Crystal & Symmetry & Functional & Result \\
\hline
CaVF4 & C2/c & r²SCAN+U & square root of the per-axis mean-square displacement (MSD) of Ca at 0 K 0.047 angstrom; square root of the per-axis mean-square displacement (MSD) of V at 0 K 0.043 angstrom; square root of the per-axis mean-square displacement (MSD) of F at 0 K 0.063 angstrom \\
KLaGeS4 & P21 & r²SCAN+rVV10 & square root of the per-axis mean-square displacement (MSD) of K at 0 K 0.070 angstrom; square root of the per-axis mean-square displacement (MSD) of La at 0 K 0.040 angstrom; square root of the per-axis mean-square displacement (MSD) of Ge at 0 K 0.043 angstrom; square root of the per-axis mean-square displacement (MSD) of S at 0 K 0.057 angstrom \\
orthopyroxene MgGeO$_3$ & - & r2SCAN & square root of the per-axis mean-square displacement (MSD) of Mg at 0 K 0.050 angstrom; square root of the per-axis mean-square displacement (MSD) of Ge at 0 K 0.034 angstrom; square root of the per-axis mean-square displacement (MSD) of O at 0 K 0.055 angstrom \\
Cr$_8$Fe$_3$MgO$_{16}$ & P$\bar{4}$m2, #115 & r²SCAN+U & square root of the per-axis mean-square displacement (MSD) of Mg at 0 K 0.048 angstrom; square root of the per-axis mean-square displacement (MSD) of Fe at 0 K 0.044 angstrom; square root of the per-axis mean-square displacement (MSD) of Cr at 0 K 0.036 angstrom; square root of the per-axis mean-square displacement (MSD) of O at 0 K 0.050 angstrom \\
Ti3P-type Nb$_3$Si & P4$_2$/n, #86 & r2SCAN & square root of the per-axis mean-square displacement (MSD) of Nb at 0 K 0.034 angstrom; square root of the per-axis mean-square displacement (MSD) of Si at 0 K 0.045 angstrom \\
SiO$_2$ & I$\bar{4}$3m, #217 & r2SCAN & square root of the per-axis mean-square displacement (MSD) of Si at 0 K 0.043 angstrom; square root of the per-axis mean-square displacement (MSD) of O at 0 K 0.063 angstrom \\
CsI3 & Pnma & r²SCAN+rVV10 & square root of the per-axis mean-square displacement (MSD) of Cs at 0 K 0.055 angstrom; square root of the per-axis mean-square displacement (MSD) of I at 0 K 0.053 angstrom \\
PtS$_2$ & R$\bar{3}$m, #166 & r²SCAN+rVV10 & square root of the per-axis mean-square displacement (MSD) of Pt at 0 K 0.029 angstrom; square root of the per-axis mean-square displacement (MSD) of S at 0 K 0.046 angstrom \\
VIn$_2$ZnO$_6$ & P1, #1 & r²SCAN+U & square root of the per-axis mean-square displacement (MSD) of Zn at 0 K 0.043 angstrom; square root of the per-axis mean-square displacement (MSD) of In at 0 K 0.033 angstrom; square root of the per-axis mean-square displacement (MSD) of V at 0 K 0.037 angstrom; square root of the per-axis mean-square displacement (MSD) of O at 0 K 0.055 angstrom \\
SnHgCu$_2$S$_4$ & I$\bar{4}$2m, #121 & r2SCAN & square root of the per-axis mean-square displacement (MSD) of Cu at 0 K 0.055 angstrom; square root of the per-axis mean-square displacement (MSD) of Hg at 0 K 0.044 angstrom; square root of the per-axis mean-square displacement (MSD) of Sn at 0 K 0.039 angstrom; square root of the per-axis mean-square displacement (MSD) of S at 0 K 0.052 angstrom \\
Al$_2$Hf$_3$ & P4$_2$/mnm, #136 & r2SCAN & square root of the per-axis mean-square displacement (MSD) of Hf at 0 K 0.032 angstrom; square root of the per-axis mean-square displacement (MSD) of Al at 0 K 0.049 angstrom \\
Mg$_3$BO$_3$F$_3$ & P6$_3$/m, #176 & r2SCAN & square root of the per-axis mean-square displacement (MSD) of Mg at 0 K 0.049 angstrom; square root of the per-axis mean-square displacement (MSD) of B at 0 K 0.050 angstrom; square root of the per-axis mean-square displacement (MSD) of O at 0 K 0.053 angstrom; square root of the per-axis mean-square displacement (MSD) of F at 0 K 0.057 angstrom \\